Within DFT (r2SCAN), Sc4IrCu3 (P4/mmm) is found to have a ρλ along the worst axis of 11.9 ×10⁻¹⁶ Ω m².
Ag2PbF6 (P-1) was studied in hybrid DFT (HSE06), where its calculated band gap equals 2.34 eV.
Within MS-PBEl, MnNiGa (P63/mmc) is found to have a magnetic moment per atom of 1.19 Bohr magnetons per atom.
Within r2SCAN+rVV10 with HSE06 band edges, a hexagonal CdS(11-20)/cubic Sc2O3(100) heterostructure is found to have a valence band offset Ev(film) − Ev(substrate) of 1.16 eV and a conduction band offset Ec(film) − Ec(substrate) of -2.33 eV.
HfGeTe4 (Cmc21) (P = 1.5 GPa) was studied in hybrid DFT (HSE06), where its calculated smallest direct gap equals 0.727 eV.
Within DFT (r2SCAN), LaYScAlO6 (P-1) is found to have a MCIA on the silicon (001) substrate for mismatch up to 2% of 59 Å² and an ε_misfit on Si(001) (best simple lattice match) of 1.0 %.
Within DFT (r2SCAN), FeNi3Ga2 (P-3m1) is found to have a C11 of 299 GPa, a C12 of 150 GPa, a C13 of 105 GPa, a C33 of 323 GPa, a C44 of 41.3 GPa and a C14 of -53.8 GPa.
Li2SrNb2O7 (I4/mmm) was studied in DFT (r2SCAN), where its shortest Nb–O distance equals 1.87 Å, its shortest Li–O distance equals 2.05 Å and its shortest Sr–O distance equals 2.75 Å.
C14H32MgN10O16 (P-1) was studied in r2SCAN+rVV10 shifted to the HSE06 gap, where its RI (long-wavelength limit) equals 1.68, its optical dielectric constant equals 2.84, its refractive index at a wavelength of 589 nm equals 1.73, its Δn (long-wavelength limit) equals 0.376, its 589 nm birefringence equals 0.450 and its Abbe number (νd) equals 19.
FeNi7 (Fm-3m) was studied in OFR2, where its magnetic moment per atom equals 0.91 Bohr magnetons per atom.
a-Zn0.6Ho0.4O1.2 on a GaN substrate was studied in r2SCAN with hybrid band edges (remark: a learned potential made the glass; this method failed a lab check: barrier for electrons; 4f levels left out), where its conduction band offset Ec(insulator) − Ec(semiconductor) equals 0.154 eV.
Within DFT (r2SCAN), Ba8Pt3Au2 (C2/m) is found to have an orbital-resolved DOS at EF for Ba 5d (eV⁻¹ per Ba atom) of 0.55, an orbital-resolved DOS at EF for Pt 5d (eV⁻¹ per Pt atom) of 0.035 and an orbital-resolved DOS at EF for Au 5d (eV⁻¹ per Au atom) of 0.016.
ordered Sr0.5Ca0.5La (R3m) was studied in DFT (r2SCAN), where its reflectance at 450 nm equals 60 %, its reflectance at 550 nm equals 59 %, its reflectance at 633 nm equals 60 % and its reflectance at 650 nm equals 61 %.
Within DFT (r2SCAN), La2MgAu3Al4 (P-4m2) is found to have an absolute value of the nuclear quadrupole coupling constant of magnesium of 6.22 MHz and a highest zero-field quadrupole resonance frequency of the Mg nuclei of 1.87 MHz.
Ba3P3I2 (Pnma) was studied in hybrid DFT (HSE06), where its calculated electronic band gap Eg with SOC included equals 0.00 eV.
BaLaCoRuO6 (I-4) was studied in MACE-MPA-0 (machine-learned potential) (remark: without LO-TO splitting), where its highest Γ-point phonon frequency equals 575 cm^-1.
NaMgAsO4 (I-4) (P = 20 GPa) was studied in DFT (PBEsol), where its lowest ω_opt(Γ) (< 0 if imaginary) equals 204.6 cm^-1.
Within DFT (r2SCAN), Ba6IrGa (Pm) is found to have a Fermi-level DOS including spin-orbit effects of 0.78 per eV per atom.
VFe2Pt3 (P4/mmm) was studied in DFT (r2SCAN), where its shortest Fe–Pt distance equals 2.68 Å and its shortest V–Pt distance equals 2.68 Å.
K4(O2)6Br (Im-3) was studied in DFT (r2SCAN), where its number of electrons in occupied 3p states per K atom equals 6.0, its occupied K 3p band center relative to the valence band maximum equals -13.10 eV, its number of electrons in occupied 4p states per Br atom equals 5.8, its occupied Br 4p band center relative to the valence band maximum equals -1.60 eV, its number of electrons in occupied 2p states per O atom equals 4.0 and its occupied O 2p band center relative to the valence band maximum equals -5.14 eV.
Within MACE-MPA-0 (machine-learned potential), TaAsO5 (P4/nmm) is found to have a lowest ω_opt(Γ) (< 0 if imaginary) of -66.13 cm^-1.
potassium tetracyanothallate(III) (KTl(CN)4) (I41/a) was studied in r2SCAN+rVV10, where its magnetic moment per atom equals 0.00 Bohr magnetons per atom.
Within r2SCAN + spin-orbit coupling, valence-band holes in Sr5OS4 (I4) is found to have a Seebeck coefficient α for a doping density of 1e+18/cm³ at 900 K of 754 μV/K, a Seebeck coefficient α for a doping density of 1e+19/cm³ at 900 K of 556 μV/K, a Seebeck coefficient α for a doping density of 1e+20/cm³ at 900 K of 360 μV/K and a Seebeck coefficient α for a doping density of 1e+21/cm³ at 900 K of 181 μV/K.
ordered NiSe1.5S0.5 (C2/m) was studied in HSE06+D3(BJ), where its calculated band gap equals 0.00 eV.